Calculated properties

In2Mo4N3 [P-6m2, #187], V_In (q = 0), In-rich by DFT-r2SCAN -> formation energy -0.28 eV
zirconium nitride fluoride (ZrNF) [P21/c, #14], (100) surface plane, F-terminated, with Zr beneath by DFT-r2SCAN -> specific surface energy 0.85 J m-2
CrAsSe [P213, #198] by DFT-r2SCAN -> electron effective mass m* 1.20 m_e
P6/mmm NbB2(10-11) on P63/mmc Ti(10-10) by r2SCAN+rVV10 -> interfacial work of separation 4.54 J m-2, shortest interatomic distance across the interface 2.24 angstrom, work function difference (NbB2 minus Ti) 0.465 eV
C14 TiZn2 [P63/mmc, #194], (10-10) surface plane, 4.3 Å film by DFT-PBEsol -> density of states within about 0.2 eV of the Fermi energy 0.926 states/eV per atom, spin polarization P close to the Fermi level -8.09 %, largest on-site spin moment 0.867 Bohr magnetons
Cu2CdSnSe2S2 [C2] by r2SCAN with HSE06 band edges -> p-type pinning level above the valence band edge 0.12 eV, n-type pinning energy below the conduction band minimum 0.12 eV
ZnTa2N4 [Fd-3m, #227] by HSE06 + SOC -> intrinsic electrical conductivity divided by the relaxation time at 600 K 0.00012 ×10¹⁸ per Ω m s, intrinsic electrical conductivity divided by the relaxation time at 900 K 0.0086 ×10¹⁸ per Ω m s
TaPd [P4/nmm, #129] by DFT-r2SCAN -> rigidity modulus 78 GPa, Young's modulus (Y) 210 GPa